Computed values

Crystal  Space group  Theory  Result
hexagonal ZrBeGe  P63/mmc, #194  r2SCAN  absolute value of the nuclear quadrupole coupling constant of beryllium 0.117 MHz; highest NQR transition frequency for Be 0.059 MHz; V_zz(Ge) 1.87 ×10²¹ V/m²; η of the EFG at Ge 0.00; absolute value of the nuclear quadrupole coupling constant of germanium 8.87 MHz; highest NQR transition frequency for Ge 1.48 MHz
triclinic BaCuP2O7  P-1, #2  r²SCAN+U  absolute value of the nuclear quadrupole coupling constant of copper 98.3 MHz; highest NQR transition frequency for Cu 49.2 MHz
MgRuIn  Cmcm  r2SCAN  absolute value of the nuclear quadrupole coupling constant of ruthenium 50.0 MHz; highest NQR transition frequency for Ru 14.9 MHz; V_zz(In) 9.19 ×10²¹ V/m²; η of the EFG at In 0.45; absolute value of the nuclear quadrupole coupling constant of indium 172 MHz; highest NQR transition frequency for In 28.1 MHz
tetragonal ordered SrPd2As0.5P1.5  P-4m2, #115  r2SCAN  absolute value of the nuclear quadrupole coupling constant of arsenic 108 MHz; highest NQR transition frequency for As 54.1 MHz
rhombohedral KInS2  R-3m, #166  r2SCAN  absolute value of the nuclear quadrupole coupling constant of indium 36.2 MHz; highest NQR transition frequency for In 6.04 MHz; V_zz(S) -3.48 ×10²¹ V/m²; η of the EFG at S 0.00; absolute value of the nuclear quadrupole coupling constant of sulfur 5.83 MHz; highest NQR transition frequency for S 2.92 MHz
trigonal NaBiCoF6  P-31c, #163  r²SCAN+U  absolute value of the nuclear quadrupole coupling constant of bismuth 16.7 MHz; highest NQR transition frequency for Bi 2.78 MHz; V_zz(Co) 9.86 ×10²¹ V/m²; η of the EFG at Co 0.00; absolute value of the nuclear quadrupole coupling constant of cobalt 100 MHz; highest NQR transition frequency for Co 21.5 MHz
hexagonal Li2NiSi3  P63/mmc, #194  r2SCAN  absolute value of the nuclear quadrupole coupling constant of nickel 8.90 MHz; highest NQR transition frequency for Ni 4.45 MHz; V_zz(Si) -2.42 ×10²¹ V/m²; η of the EFG at Si 0.05
monoclinic RbCrGeSe3  P21/m, #11  r²SCAN+rVV10  absolute value of the nuclear quadrupole coupling constant of chromium 2.06 MHz; highest NQR transition frequency for Cr 1.03 MHz; V_zz(Ge) -8.31 ×10²¹ V/m²; η of the EFG at Ge 0.17; absolute value of the nuclear quadrupole coupling constant of germanium 39.4 MHz; highest NQR transition frequency for Ge 6.55 MHz
rhombohedral KTl2InCl6  R-3, #148  r²SCAN+rVV10  absolute value of the nuclear quadrupole coupling constant of chlorine 19.6 MHz; highest NQR transition frequency for Cl 9.85 MHz
tetragonal La2SbO2  I4/mmm, #139  r2SCAN  absolute value of the nuclear quadrupole coupling constant of antimony 472 MHz; highest NQR transition frequency for Sb 142 MHz; V_zz(O) 0.67 ×10²¹ V/m²; η of the EFG at O 0.00; absolute value of the nuclear quadrupole coupling constant of oxygen 0.416 MHz; highest NQR transition frequency for O 0.125 MHz
monoclinic C6H4Cu2N4S2  P21/c, #14  r²SCAN+rVV10  absolute value of the nuclear quadrupole coupling constant of sulfur 35.8 MHz; highest NQR transition frequency for S 18.0 MHz
La2Rh3CuAs4  P-4m2  r2SCAN  absolute value of the nuclear quadrupole coupling constant of copper 2.87 MHz; highest NQR transition frequency for Cu 1.44 MHz
monoclinic TaPt3Cu  C2/c, #15  r2SCAN  absolute value of the nuclear quadrupole coupling constant of copper 15.5 MHz; highest NQR transition frequency for Cu 8.21 MHz
C12H22ClNO4  P21  r²SCAN+rVV10  absolute value of the nuclear quadrupole coupling constant of chlorine 5.12 MHz; highest NQR transition frequency for Cl 2.67 MHz
hexagonal CsCrF4  P-62m, #189  r²SCAN+U  absolute value of the nuclear quadrupole coupling constant of chromium 14.2 MHz; highest NQR transition frequency for Cr 7.08 MHz
orthorhombic MgPd2Au5  Pbam, #55  r2SCAN  absolute value of the nuclear quadrupole coupling constant of palladium 43.7 MHz; highest NQR transition frequency for Pd 13.0 MHz